Simulation summary

r2SCAN+rVV10 gives AsS2 (P21) a volume of the conventional unit cell (Z = 8) of 544.8 Å³.

GGA-PBE predicts that Li2Pd3SeO8 (R-3m) has a volume of the conventional unit cell (hexagonal axes, Z = 3) of 497.5 Å³.